Computed values

[r²SCAN] Hf6C in P-31m, dilute Mo solute: enthalpy of solution of Mo = 0.93 eV, solution energy of Mo referenced to its chemical potential at saturation = 1.18 eV, volume change per Mo solute atom = -7.9 Å³